First-principles data

With r2SCAN, we obtain for KVF6 (R-3) an E_above_hull of 0.0 meV/atom, an energy of cohesion of 4.44 eV/atom and a calculated density of 3.04 g/cm³. Calculations on AgGa4AlSe8 (P-42m) with HSE06 yield a conduction-band effective mass of 0.18 m0. Calculations on Sc2MnSi2 (C2/m) with r2SCAN yield a Sc 3d PDOS at E_F (states/eV/Sc atom) of 0.45, a Mn 3d PDOS at E_F (states/eV/Mn atom) of 0.32 and a Si 3p PDOS at E_F (states/eV/Si atom) of 0.084. Calculations on Au4 Ga4 Sn3 (Immm) with r2SCAN yield an interband ε_2 at 3 eV of 9.4 and an interband ε_2 at 5 eV of 4.0. With r2SCAN, we obtain for Er1 F1 Se1 (Pnma) an electron density-of-states effective mass of 1.0 m0, an effective density of states in the conduction band at 300 K of 2.6e+19 cm^-3, an energy separation to the next conduction band of 0.00 eV, an effective mass of holes of 0.56 m0, a valence-band density-of-states effective mass of 0.69 m0 and a 300 K effective density of valence-band states N_V of 1.4e+19 cm^-3. With HSE06, we obtain for Na2Zn2(C2O4)3·2H2O (P2_1/c) a calculated minimum direct band gap of 5.29 eV and a calculated band gap in the presence of spin-orbit coupling of 5.29 eV. Calculations on ordered ZnTe0.8S0.2 (Imm2) with r2SCAN+rVV10 yield an E_above_hull of 30 meV/atom, an energy of cohesion of 2.74 eV/atom, a calculated density of 5.52 g/cm³ and a formation energy per atom including spin-orbit coupling of -0.585 eV/atom. Calculations on α-B2O3 (P3121) with r2SCAN yield an ε_s of 4.9. Experimentally, B2O3 (amorphous) has a static permittivity of 3.2 (trace sodium oxide impurity). Calculations on Ba6Ti5OS15 (C2221) with r2SCAN yield a ν of the strongest IR band of 652 cm^-1, a maximum IR mode intensity of 2365 km/mol, a sum of infrared (IR) band intensities of 25589 km/mol and a highest polar LO phonon frequency of 693 cm^-1. With r2SCAN, we obtain for Ag5 Se1 (P-62m) an Ag 4d PDOS at E_F (states/eV/Ag atom) of 0.028 and a Se 4p PDOS at E_F (states/eV/Se atom) of 0.25. Calculations on the (1 0 0) face of B2 Co1 Mo2 (Immm) (9.4 Å slab) with LDA (remark: doubtful: it includes the strain energy of another functional's geometry) yield a surface energy per unit area of 4.50 J/m^2. With PET-OMAD-S (machine-learned potential), we obtain for Cu2 Ga1 Y2 (Immm) a ΔH_f of -0.41 eV/atom. With r2SCAN+rVV10, we obtain for a film of rhombohedral Ba3Nb2O8(01-15) on cubic CrN(100) a work of separation of 1.26 J/m^2, a shortest interfacial contact distance of 2.01 angstrom and an interface dipole (ID) of -0.793 eV. Calculations on BaB12H12 (P31c) (at 600 K) with r2SCAN yield a 100 × F_cubic/F_harmonic at classical thermal displacements of 22. Calculations on K2 Te2 (Pbam) with r2SCAN+rVV10 yield a ΔH_f of -0.99 eV/atom. Calculations on Br1 Cl2 Na1 Sn1 (P2_1/m) with r2SCAN+rVV10 yield a [10−1] hole mass of 0.44 m0, a b-axis hole mass m_h,b of 2.7 m0 and a hole mass along an axis tilted 20° from [101] of 23 m0.